Computed values

compound; symmetry; method; result
hexagonal Sc3C2Cl; No. 194; r2SCAN+rVV10; "volume of the conventional unit cell (12 atoms) 178.2 Å³; volume per atom 14.85 Å³"
KYTi2O6; P4/mmm; GGA-PBEsol; "volume of the conventional unit cell 114.3 Å³; number of formula units Z 1; volume per atom 11.43 Å³"
tetragonal SnRu4TaYGe; No. 123; r²SCAN; "volume of the conventional unit cell 128.5 Å³; number of formula units Z 1"
MnCN2; Pnnm; r²SCAN; "volume of the conventional unit cell 87.52 Å³; number of formula units Z 2"
ScNaCs2Cl6 double perovskite; No. 225; HSE; "volume of the conventional unit cell 1190 Å³; number of atoms in the cell 40"
tetragonal YLaSbO4I; No. 139; SevenNet-l3i5 (machine-learned potential); "volume of the conventional unit cell 605.8 Å³; number of atoms in the cell 32"
Nb2W2CN3; P3m1; GGA-PBEsol; "volume of the conventional unit cell 83.05 Å³; number of formula units Z 1; volume per atom 10.38 Å³"
cubic calcium gallium oxide (CaGa2O4); No. 227; WC; volume of the conventional unit cell (56 atoms) 659.8 Å³
monoclinic NbC2O4; No. 8; r2SCAN+rVV10; "volume of the conventional unit cell 408.8 Å³; number of formula units Z 4"
GeSiS4; P-4m2; SevenNet-l3i5+D3(BJ) (machine-learned potential); "volume of the conventional unit cell 129.3 Å³; number of formula units Z 1"
monoclinic sodium bismuth uranium selenide (Na3Bi2USe6); No. 12; r2SCAN+rVV10; "volume of the conventional unit cell 638.6 Å³; number of atoms in the cell 24"
orthorhombic Ti-Sn compound TiSn2; No. 70; r²SCAN; "volume of the conventional unit cell 1076 Å³; number of atoms in the cell 48"